magnesium aluminum nitride (Mg₃AlN₃) (space group R3m), compare: mixture by RPBE against the same mixture -> ΔE_RPBE vs. competing-phase mixture 67 meV atom⁻¹